- Zr6PtPd (Pm-3): EAM (force field) unit cell volume 173.5 Å³, number of formula units Z 1
- orthorhombic ordered Hf$_{0.5}$Zr$_{4.5}$In (Amm2, no. 38): DFT-r2SCAN unit cell volume 549.8 Å³, number of atoms in the cell 24, volume per atom 22.91 Å³